Y4Ge (P-421c) / r²SCAN / unit cell volume (10 atoms): 298.8 Å³ / volume per atom: 29.88 Å³
Li2SO4 (Fddd) / r²SCAN / unit cell volume: 561.1 Å³ / number of atoms in the cell: 56
strontium tin oxide Sr6SnO8 (Fm-3m) / r²SCAN / unit cell volume (60 atoms): 1041 Å³
Cs2Rb2OBr2 (I4/mmm) / BLYP+D3 / unit cell volume (Z = 2): 588.2 Å³
Sr3(BO3)2 (R-3c) / r²SCAN / unit cell volume (hexagonal axes, Z = 6): 889.7 Å³ / volume per atom: 13.48 Å³
yttrium aluminum gallium selenide Y6AlGaSe4 (C2/m) / r²SCAN / unit cell volume: 597.5 Å³ / number of formula units Z: 2 / volume per atom: 24.89 Å³
Ca4Fe (Pm-3m) / r²SCAN / unit cell volume (Z = 1): 184.4 Å³
CuNi3 (Pm-3m) / EAM (force field) / unit cell volume: 45.24 Å³ / number of atoms in the cell: 4 / volume per atom: 11.31 Å³
intermetallic NdNi4Cu (Cmmm) / SevenNet-l3i5 (machine-learned potential) / unit cell volume: 170.5 Å³ / number of atoms in the cell: 12 / volume per atom: 14.21 Å³
Pt5Sn (C2/m) / PET-MAD-S 1.6 (machine-learned potential) / unit cell volume (Z = 2): 192.0 Å³ / volume per atom: 16.00 Å³
C13H17BrO5S (P21) / r2SCAN+rVV10 / unit cell volume: 722.2 Å³ / number of atoms in the cell: 74
trigonal Se (P3221) / r2SCAN+D3(BJ) (remark: doubtful: it relaxed to a cell whose proportions differ from the given one's by over 8%) / unit cell volume (3 atoms): 80.80 Å³